formula & symmetry & method & MCA energy [meV per magnetic atom] \\
\hline
FeF$_4$ & P2$_1$/c & r2SCAN + SOC & 0.058 \\